First-principles data

r2SCAN, with independent particles gives Ge6TiW2 in C222, No. 21 a film's extinction coefficient k at 248 nm of 3.05 and a film's refractive index n at 248 nm of 3.11. r2SCAN+rVV10, with independent particles predicts that La3N4ORu in P4/mbm, No. 127 has a film's extinction coefficient k at 248 nm of 1.19 and a film's refractive index n at 248 nm of 2.39.